Ba2BiSbO6 (R-3), O vacancy, in the growth that favours it most; r2SCAN with HSE06 band edges; defect formation energy at the valence band maximum (q = +2): -1.56 eV; defect formation energy at the valence band maximum (q = +1): 0.06 eV; defect formation energy at the valence band maximum (q = 0): 1.34 eV; defect formation energy at the valence band maximum (q = -1): 4.03 eV; defect formation energy at the valence band maximum (q = -2): 6.47 eV